First-principles data

formula  symmetry  theory  remark  result
GaBa2SbO6  Fm-3m, No. 225  r2SCAN  -  total magnetic moment per formula unit 0.00 μB
InCuY2Se4  Cmcm, No. 63  r2SCAN+rVV10  -  magnetic moment per formula unit 0.00 μB
Ba2NaKF6  P2_1/m, No. 11  r2SCAN  -  total spin moment 0.00 μB per formula unit
YTiTaO6  P-3  r2SCANh  -  net moment per formula unit 0.00 μB
Na3Co2AlO6  C2/m  r2SCAN+U  -  net moment per formula unit 0.00 μB
WTaB2O8  I-4m2, No. 119  r2SCAN  -  magnetic moment 0.00 μB per formula unit
FeMn3Ge2  Cm, No. 8  r2SCAN  -  magnetic moment 0.00 μB per formula unit
CoCr2B2  Pnma, No. 62  PBE  -  total spin moment 0.00 μB/formula unit
NiPtCo  P3m1, No. 156  PBEsol  another spin order may be lower  net moment 2.66 μB/formula unit
lithium metavanadate  C2/c, No. 15  PBE  -  net magnetic moment per f.u. 0.00 Bohr magnetons
CdKRbBr4  Cmcm, No. 63  r2SCAN  -  net moment per formula unit 0.00 μB
TiLuO3 perovskite  -  r2SCAN  -  total spin moment 1.0 μB/formula unit